Calculated properties

triclinic Ca₄GeTe₃S₂ (No. 1)
functional: DFT-PBEsol
unit cell volume: 273.3 Å³
number of formula units Z: 1

monoclinic Na₃Pu₂VSe₆ (No. 12)
functional: DFT (r2SCAN)
volume of the unit cell: 595.2 Å³
number of atoms in the cell: 24
volume per atom: 24.80 Å³

TiBiFeRuO6 (R3)
functional: SevenNet-l3i5 (machine-learned potential)
cell volume (hexagonal axes): 367.5 Å³
number of formula units Z: 3
volume per atom: 12.25 Å³

monoclinic Pt₁₀GeSi₄ (No. 12)
functional: DFT-PBEsol
conventional cell volume: 465.5 Å³
number of formula units Z: 2

orthorhombic ordered Mg₀.₆Zn₀.₄O (No. 71)
functional: SCAN+rVV10
unit cell volume (20 atoms): 186.9 Å³

Hf7B4C4 (Immm)
functional: DFT (r2SCAN)
volume of the unit cell (Z = 2): 365.4 Å³

monoclinic MgHgZnSe₃ (No. 8)
functional: DFT (r2SCAN)
conventional cell volume (12 atoms): 312.2 Å³

tetragonal LaSbTe (No. 129)
functional: DFT-PBE
unit cell volume: 191.9 Å³
number of formula units Z: 2

monoclinic osmium tetroxide (No. 15)
functional: DFT-PBE
unit cell volume (Z = 4): 431.0 Å³
volume per atom: 21.55 Å³

SnNi2AuIn2 (Cmmm)
functional: DFT (r2SCAN)
conventional cell volume: 225.2 Å³
number of formula units Z: 2

CdI2-type hafnium disulfide
functional: PET-MAD-S 1.6+D3(BJ) (machine-learned potential)
unit-cell volume (3 atoms): 67.08 Å³

tetragonal CuAl₃P₂Se₂ (No. 115)
functional: r²SCAN+D3(BJ)-ATM
unit-cell volume (8 atoms): 166.7 Å³